formula; symmetry; case; method; E_vac − E_CBM [eV]
Ca2Ge7O16; P-4b2; (201) surface, ending in O over Ge, from the bulk band edges; r²SCAN; 3.34